## Zr₂S₃Se (#8)
r2SCAN+D3(BJ) results
cell volume: 228.9 Å³
number of formula units Z: 2

## Li2MnTiF8 (I-4)
PBE+U results
cell volume: 258.0 Å³
number of atoms in the cell: 24

## InAl₃As₄ (#121)
r2SCAN results
cell volume: 385.6 Å³
number of formula units Z: 2
volume per atom: 24.10 Å³

## SrCoRuGe₂ (#119)
PBEsol results
cell volume: 178.6 Å³
number of atoms in the cell: 10
volume per atom: 17.86 Å³

## CsKF2 (P4/mmm)
PET-MAD-S 1.6 (machine-learned potential) results
cell volume: 94.63 Å³
number of atoms in the cell: 4

## rocksalt ZnSe
PBEsol results
cell volume (8 atoms): 146.2 Å³
volume per atom: 18.27 Å³

## PbGe₇ (#156)
PBEsol results
cell volume (8 atoms): 198.7 Å³

## SnWO₄ (#152)
PBE results
cell volume (18 atoms): 411.3 Å³

## thiogallate-type Hg₂GeSe₄
HSE06 results
cell volume (14 atoms): 383.7 Å³

## 3C-Ag
PBE results
cell volume: 71.85 Å³
number of atoms in the cell: 4

## Nd2Ga2Se (R-3m)
r2SCAN results
cell volume (hexagonal axes): 363.8 Å³
number of atoms in the cell: 15
volume per atom: 24.25 Å³

## bcc Mo
PBE results
cell volume (2 atoms): 31.52 Å³

## Li₂BrCl (#123)
r2SCAN results
cell volume: 73.74 Å³
number of formula units Z: 1

## HoMnO₃ (#185)
r2SCAN0 results
cell volume: 361.8 Å³
number of atoms in the cell: 30
volume per atom: 12.06 Å³

## Y₂Sn (#129)
PET-MAD-S 1.6 (machine-learned potential) results
cell volume (6 atoms): 175.9 Å³

## Zn₆TiO₈ (#225)
r2SCAN results
cell volume: 619.5 Å³
number of atoms in the cell: 60

## NaCuS (#194)
HSE06 results
cell volume: 108.3 Å³
number of formula units Z: 2

## Be₃Cd₃S₅Se (#156)
PBEsol results
cell volume: 235.4 Å³
number of atoms in the cell: 12

## ArCs₂PdBr₆ (#225)
r2SCAN+rVV10 results
cell volume (Z = 4): 1412 Å³

## TbNiAl₂ (#63)
r2SCAN results
cell volume (Z = 4): 284.5 Å³

## UBiTe (P4/nmm)
PBEsol results
cell volume (Z = 2): 168.7 Å³
volume per atom: 28.11 Å³

## CsRbLi₂Te₂ (#99)
PBEsol results
cell volume: 196.5 Å³
number of formula units Z: 1

## LiNbO₃ (#99)
r2SCAN results
cell volume: 62.78 Å³
number of formula units Z: 1

## BiAtO₂ (#166)
r2SCAN results
cell volume (hexagonal axes): 256.0 Å³
number of atoms in the cell: 12